Computed values

1. Na$_2$HPO$_4$ in P2$_1$/c, #14, electron carriers: r2SCAN with spin–orbit coupling maximum PF/τ at 300 K 3.0 ×10¹⁰ W/(m K² s), maximum PF/τ at 600 K 8.3 ×10¹⁰ W/(m K² s), maximum PF/τ at 900 K 15 ×10¹⁰ W/(m K² s)